Simulation summary

crystal, symmetry, case, theory, longest Te–neighbour distance in the first coordination sphere [Å], ⟨ε⊥⟩ [%]
PbCdSn2Te4, P2/m, -2.4% uniaxial strain along [001], r2SCAN meta-GGA, 3.221, 0.814